DFT results

| Formula | Space group | Case | Functional | Remark | Result |
|---|---|---|---|---|---|
| NaInUCl6 | P-31c | - | r2SCAN+U shifted to the HSE06 gap | - | long-wavelength limit of the optical refractive index n_∞ 1.76; high-frequency relative permittivity 3.11; refractive index at a wavelength of 589 nm 1.81; birefringence in the long-wavelength limit 0.000; optical anisotropy Δn (589 nm) 0.001; Abbe number V_d 17 |
| Ba1 O3 Zr1 | R-3c, rhombohedral | Zr(Ba) | r2SCAN with HSE06 band edges | further charges may be stable | (+2/+1) double donor level above the valence band 3.71 eV; (+2/+1) double donor level below the conduction band 0.99 eV |
| Ba1 Ni2 Sn2 | C2/m, monoclinic | - | r²SCAN | - | Ba 5d partial density of states at the Fermi level per eV per Ba atom 0.36; Ni 3d partial density of states at the Fermi level per eV per Ni atom 0.54; Sn 5s partial density of states at the Fermi level per eV per Sn atom 0.047; Sn 5p partial density of states at the Fermi level per eV per Sn atom 0.45 |
| orthorhombic MgC₂O₄·2H₂O | - | - | r2SCAN+rVV10 | - | H–O nearest-neighbor distance 0.98 Å; C–O nearest-neighbor distance 1.25 Å; Mg–O nearest-neighbor distance 2.04 Å |
| Sc3SiN | Cmcm | - | r²SCAN | - | stiffness coefficient c44 95.5 GPa; stiffness coefficient c55 93.9 GPa; stiffness coefficient c66 94.4 GPa |
| L12 PdCu₃ (311) surface | Pm-3m, cubic | slab thickness = 6.6 Å | r²SCAN | - | average distance from each atom to its closest neighbor 2.495 Å; film thickness measured between the outermost atomic centers 5.370 Å; closest atom–atom distance 2.442 Å |
| Al1 C2 Cr2 Nb1 | P6₃/mmc, hexagonal | double counting: fixed, bands: r2scan, kelvin: 600 | r2SCAN+DMFT at 600 K with a fixed double counting | - | DMFT magnetic-ion character of the band-edge states (lesser of the two edge values, 0 if there is no gap or a broad band defines it) 0.00 % |
| Ca6 Ga2 Rh1 | P-62m, hexagonal | - | r²SCAN | - | principal EFG component V_zz at the Rh site 4.18 ×10²¹ V/m²; EFG asymmetry parameter η at the Rh site 0.00; principal EFG component V_zz at the Ga site 9.15 ×10²¹ V/m²; EFG asymmetry parameter η at the Ga site 0.00; absolute value of eQV_zz/h at the gallium nucleus 37.8 MHz; highest nuclear quadrupole resonance frequency of gallium 18.9 MHz |
| C₁₄H₁₄N₂NiO₅S₂ | P-1, triclinic | - | r2SCAN+rVV10 | - | stiffness coefficient c24 6.8 GPa; stiffness coefficient c25 0.8 GPa; stiffness coefficient c26 -2.5 GPa; stiffness coefficient c34 -0.3 GPa; stiffness coefficient c35 3.3 GPa; stiffness coefficient c36 -1.3 GPa |
| K1 Na2 P1 | Pmmn, orthorhombic | under biaxial strain of -0.75% in the (001) plane | HSE06 | - | minimum optical phonon frequency ω_min at the Γ point (imaginary modes negative) 51.33 cm-1 |
| LaRh2AsP | I4mm | - | PBEsol+DMFT | - | largest screened d-shell local moment in the paramagnetic phase 0.111 μ_B; largest instantaneous d-shell moment m_inst 1.215 μ_B; quasiparticle mass enhancement 1/Z 1.086 |
| Cl4 F2 Rb2 Te1 | C2/m, monoclinic | - | r2SCAN+rVV10 | - | effective mass of electrons 1.10 m0 |
| Mg3HgSe4 | P-43m | gap: HSE06, wavelength: 589, thickness: 500 | r2SCAN+rVV10 with independent particles and HSE06's gap, at long wavelengths | - | independent-particle refractive index in the long-wavelength limit 2.30; long-wavelength birefringence in the independent-particle approximation 0.000 |
| La3MgIn12 | P4/mmm | - | r²SCAN | - | CIELAB lightness 90; CIE a* -1; b* value 2; C*_ab 2 |
| In1 Pt1 | P6₃/mmc, hexagonal | - | r²SCAN | - | volume-specific absorption cross-section σ_abs/V of a small sphere in H₂O (400–700 nm) 18 μm²/μm³; volume-specific absorption cross-section σ_abs/V of a small sphere in H₂O (700–1350 nm) 7.0 μm²/μm³ |
| Ca1 Ni1 P2 Rh1 | I-4m2, tetragonal | - | r²SCAN | - | nearest-neighbour spacing d(P–P) 2.25 Å; Ni–P nearest-neighbor distance 2.35 Å; Rh–P nearest-neighbor distance 2.35 Å; Ca–P nearest-neighbor distance 3.01 Å |